DFT results

Calculations on Y4PtTe3 (Cmmm) with r2SCAN+rVV10 yield a shear modulus of 33.1 GPa, a Young's modulus of 84.3 GPa, a Poisson ratio of 0.27, a density of 6.85 g/cm³, a hydrostatic bulk modulus of 62.3 GPa and a universal anisotropy index of 1.0. Calculations on TiNi7 (No. 187) with HSE (remark: doubtful) yield a density of states within about 0.2 eV of the Fermi level of 0.362 states/eV per atom. Calculations on an aluminum-for-zirconium substitution in Ca2ZrTiSi2O10 (No. 2) with r2SCAN with HSE06 band edges yield a transition level above valence band (+1/0) of 0.97 eV, a transition level below conduction band (+1/0) of 4.04 eV, a transition level above valence band (0/-1) of 1.37 eV and a transition level below conduction band (0/-1) of 3.64 eV. Calculations on NbVO5 (No. 14) with r²SCAN yield a mean electron effective mass of 0.83 electron masses. Calculations on WSi2 on CdZnTe2(001) with r2SCAN with HSE06 band edges (remark: this method failed a lab check: a barrier's change between two contacts on one III–V crystal; this method failed a lab check: a barrier's change between two nitrides or other such compounds on Si or Ge) yield an electron barrier of 0.61 eV and a hole barrier of 0.87 eV. With r²SCAN, we obtain for Ba3YB9O18 (No. 176) an electron mass (in the ab plane) of 0.68 m_e and an electron mass (along c) of 0.40 m_e. Calculations on TaRuOsIn (F-43m) with HSE yield a calculated least direct gap of 0.73 eV. Calculations on gamma-Ca2SiO4 (Pnma) with r²SCAN yield a density of 2.98 g/cm³, an energy above competing phases of -24 meV/atom and a cohesive energy of 6.21 eV/atom. In the lab, it shows a density of 2.97 g/cm³ (γ (shannonite)). With r²SCAN, we obtain for Mg2Au4ZnGe (No. 166) a states at Fermi level with spin-orbit coupling of 0.29 per eV per atom. With GGA-PBEsol, we obtain for MnFeCoNi (R3m) (+4.5% biaxial strain in the (0001) plane) a volume of 11.1 Å³ per atom. With r2SCAN+rVV10, we obtain for Y5AgTe4 (No. 87) a calculated band gap of 0.00 eV. Calculations on Na2NHSO3 (No. 56) with r²SCAN yield an elastic constant (C11) of 58.6 GPa, an elastic constant (C12) of 22.5 GPa, an elastic constant (C13) of 18.3 GPa, an elastic constant (C22) of 50.3 GPa, an elastic constant (C23) of 4.0 GPa and an elastic constant (C33) of 54.2 GPa.